First-principles data

compound; space group; functional; me* along a [m_e]; c-axis electron effective mass [m_e]; electron m* (∥ b) [m_e]
HfMgO3; Cmcm, No. 63; r2SCAN; 0.41; 0.42; 0.45